{"formula": "ZrTiN", "sg": "Cmmm", "xc": "rSCAN", "density of electronic states g(E) within roughly 0.4 eV on either side of the Fermi level [states/eV per atom]": 0.514}
{"formula": "Zr2NbVC2N2", "sg": "P2/m", "case": "2 + 2 superlattice", "xc": "DFT (PBEsol)", "density of electronic states g(E) within roughly 0.4 eV on either side of the Fermi level [states/eV per atom]": 0.412}